DFT results

At the r2SCAN+rVV10 level, Mg3(TeO3)2Cl2 (C2/m) shows an effective mass of electrons in the layer plane of 0.85 m_0, an electron DOS effective mass of 1.5 m_0, an effective density of states in the conduction band at 300 K of 4.5e+19 cm⁻³, an energy separation to the next conduction band of 0.81 eV, an effective mass of a hole (m*$_{h}$) of 3.0 m_0 and an in-plane hole effective mass of 4.6 m_0.
At the r²SCAN level, Sc$_{10}$C$_{3}$Sb$_{4}$ (I4/mmm) shows a colour parameter L* of 62, an a* coordinate in CIELAB color space of 0.00, a CIELAB b* of -7 and a chroma C* of 7.
According to WC, In2Si2O7 (Fd-3m) (remark: doubtful: it includes the strain energy of another functional's geometry) has an enthalpy of formation of -2.23 eV/atom.
At the HSE06 level, a (100) slab of CuAl2-type Ta$_{2}$Ni (slab thickness = 6.2 Å) shows a density of states within about 0.2 eV of the Fermi energy of 0.581 states/eV per atom.
According to r2SCAN+rVV10, the (1-24) surface of Cu6Ga6Te5Se7 (P1) has a surface energy σ of 0.57 J m⁻².
At the PET-MAD-S 1.6 (machine-learned potential) level, Mg$_{3}$SnSe$_{2}$Te$_{2}$ (R3m) ((11$\bar{2}$0)-plane biaxial strain: -2.4%) shows an energy relative to the unstrained structure of 9.629 meV per atom and a ⟨σ$_{∥}$⟩ (tension positive) of -2.640 GPa.
At the r²SCAN level, Li$_{3}$ScBi$_{2}$ (P$\bar{3}$m1) shows a net spin moment of 0.00 μB per atom.
At the r2SCAN+rVV10 level, Cs2IrCl2F4 (I4/mmm, no. 139) shows a principal EFG component V$_{zz}$ at the Cs site of 9.04 ×10²¹ V/m², a η of the EFG at Cs of 0.00, a magnitude of C$_{Q}$(Cs) of 0.749 MHz, a highest ν$_{NQR}$(Cs) of 0.161 MHz, a principal EFG component V$_{zz}$ at the Cl site of 21.5 ×10²¹ V/m² and a η of the EFG at Cl of 0.00.